DFT results

Compound & Space group & Case & Functional & Remark & Substitution energy [eV] \\
\hline
Ba2ScRuO6 & Fm-3m & La substituting for Ba, 1 in 6 & hybrid DFT (HSE06) & not the ground state & -1.74 \\